At the r2SCAN level, Cs2ZrGe2O7 (space group C2/c) shows a field gradient Vzz (Cs) of 3.37 ×10²¹ V/m², a field gradient's asymmetry (Cs) of 0.55, a quadrupole coupling size (Cs) of 0.279 MHz, a highest NQR line (Cs) of 0.058 MHz, a field gradient Vzz (Zr) of 4.46 ×10²¹ V/m² and a field gradient's asymmetry (Zr) of 0.31.
At the r2SCAN level, VFe2Zn (space group P4/mmm) shows a field gradient Vzz (V) of 2.13 ×10²¹ V/m², a field gradient's asymmetry (V) of 0.00, a quadrupole coupling size (V) of 2.68 MHz, a highest NQR line (V) of 0.575 MHz, a field gradient Vzz (Fe) of -0.04 ×10²¹ V/m² and a field gradient's asymmetry (Fe) of 0.00.
At the r2SCAN level, LaMg₇Al₅ (space group Imm2) shows a field gradient Vzz (La) of -2.55 ×10²¹ V/m², a field gradient's asymmetry (La) of 0.25, a quadrupole coupling size (La) of 12.7 MHz and a highest NQR line (La) of 2.70 MHz.
According to r2SCAN+rVV10, Rb₂KUTe₄ (space group P2/m) has a field gradient Vzz (K) of -0.93 ×10²¹ V/m², a field gradient's asymmetry (K) of 0.79, a quadrupole coupling size (K) of 1.36 MHz and a highest NQR line (K) of 0.749 MHz.